First-principles data

Formula	Space group	Method	Theoretical smallest valence-to-conduction band separation at the same k-point [eV]	Theoretical Eg (with SOC) [eV]
GaRhSe3	Pnma	HSE06	2.07	1.99